Simulation summary

[PET-OMAD-S+D3(BJ) (machine-learned potential)] RbMgCl3 (No. 221): lowest ω_opt(Γ) (< 0 if imaginary) = 73.87 cm⁻¹